Compound  Space group  Theory  Drude plasma energy ħΩ_p [eV]  r.m.s. Fermi speed [×10⁵ m/s]  Electrical resistivity times electron MFP [×10⁻¹⁶ Ω m²]  ħω_p,min [eV]  Highest plasma frequency ω<sub>p</sub> in any direction [eV]  Electrical resistivity times electron mean free path (ρ·λ) for transport along the best axis [×10⁻¹⁶ Ω m²]
Hf9Mo4B  P63/mmc  r2SCAN meta-GGA  1.93  2.29  31.8  1.72  2.30  21.7
NiSnSb  Pmn2<sub>1</sub>  r2SCAN meta-GGA  5.10  8.53  16.8  3.29  6.41  10.3